DFT results

GaHg<sub>2</sub>AgS<sub>4</sub> (I-42m) by HISS+SOC -> cell volume V 372.3 Å³, number of formula units Z 2
PdAs<sub>2</sub> (C2/c) by LAK -> cell volume V 256.9 Å³, number of formula units Z 4
Mn<sub>3</sub>Ba<sub>2</sub>As<sub>2</sub>O<sub>2</sub> (I-4m2) by PBEsol -> cell volume V (Z = 2) 325.7 Å³
GaTh<sub>2</sub> (I4/mcm) by PBEsol -> cell volume V (12 atoms) 317.8 Å³
parkerite-type Bi<sub>2</sub>Pd<sub>3</sub>Se<sub>2</sub> by PBE -> cell volume V (28 atoms) 643.2 Å³
NiIrGe (P6<sub>3</sub>/mmc) by PBEsol -> cell volume V (Z = 2) 79.22 Å³
C<sub>16</sub>H<sub>14</sub>Br<sub>2</sub>N<sub>2</sub>O<sub>2</sub> (P2<sub>1</sub>/c) by r2SCAN+rVV10 -> cell volume V 739.4 Å³, number of atoms in the cell 72, volume per atom 10.27 Å³
rocksalt LiI by PET-OMAD-S (machine-learned potential) -> cell volume V (Z = 4) 205.2 Å³
Al<sub>5</sub>GaSb<sub>2</sub>As<sub>4</sub> (Pmm2) by PET-MAD-S 1.6 (machine-learned potential) -> cell volume V (Z = 1) 299.0 Å³
Sr7Ga20O34Cl6 (R-3) by r²SCAN -> cell volume V (hexagonal axes, Z = 3) 2810 Å³
MoCr<sub>2</sub>V<sub>2</sub> (Amm2) by MACE-MPA-0 (machine-learned potential) -> cell volume V (Z = 4) 264.3 Å³
2H-ZnS by Stillinger-Weber (force field) -> cell volume V (Z = 2) 78.99 Å³
CdMg<sub>4</sub>S<sub>5</sub> (I-4m2) by LDA -> cell volume V 444.4 Å³, number of formula units Z 2
ScHgZnAl (F-43m) by PET-OMAD-S (machine-learned potential) -> cell volume V (Z = 4) 284.6 Å³, volume per atom 17.79 Å³
cubic antiperovskite Ni<sub>3</sub>MgC by r²SCAN -> cell volume V 54.15 Å³, number of formula units Z 1
InAl<sub>3</sub>N<sub>4</sub> (Pmmm) by r²SCAN -> cell volume V 75.64 Å³, number of formula units Z 1
Cd2SeS (P-4m2) by PBE -> cell volume V 111.6 Å³, number of formula units Z 1
SnGeO4 (Pmn21) by PBEsol -> cell volume V 129.5 Å³, number of formula units Z 2
Ag<sub>4</sub>TiSc (P4/mmm) by PBEsol -> cell volume V (Z = 1) 103.1 Å³
PtTiSi (P-62m) by PET-MAD-S 1.6 (machine-learned potential) -> cell volume V (Z = 3) 133.8 Å³, volume per atom 14.87 Å³
AlNi<sub>2</sub>La<sub>2</sub> (Immm) by HISS -> cell volume V 209.9 Å³, number of atoms in the cell 10, volume per atom 20.99 Å³
Hg<sub>2</sub>MgTe<sub>3</sub> (Cc) by HSE06 -> cell volume V (24 atoms) 835.4 Å³
Pd<sub>4</sub>Ru<sub>2</sub>Sc<sub>3</sub>Zr<sub>3</sub> (I4/mmm) by r²SCAN -> cell volume V (Z = 2) 426.2 Å³
cubic AlN (F-43m) by PET-OMAD-S (machine-learned potential) -> cell volume V 83.98 Å³, number of formula units Z 4
AlFeLu<sub>2</sub>O<sub>6</sub> (P2<sub>1</sub>/c) by r²SCAN -> cell volume V 209.0 Å³, number of formula units Z 2, volume per atom 10.45 Å³
VNbZnO<sub>6</sub> (Cm) by r²SCAN -> cell volume V (18 atoms) 209.2 Å³
W<sub>2</sub>BaO<sub>6</sub> (C2/m) by r²SCAN -> cell volume V (18 atoms) 272.6 Å³
Cd2Mg2STe2Se (Amm2) by rSCAN -> cell volume V (16 atoms) 476.6 Å³
AgNaC<sub>2</sub> (P4/mmm) by r²SCAN -> cell volume V 73.46 Å³, number of atoms in the cell 4, volume per atom 18.37 Å³
Ga<sub>3</sub>ZrHf<sub>2</sub> (Cmmm) by MACE-MPA-0 (machine-learned potential) -> cell volume V 222.5 Å³, number of atoms in the cell 12
TiYSi (P4/nmm) by BEEF-vdW -> cell volume V 122.7 Å³, number of formula units Z 2
Co<sub>2</sub>Zr<sub>9</sub>P<sub>4</sub> (P4/mbm) by PBE -> cell volume V 534.0 Å³, number of atoms in the cell 30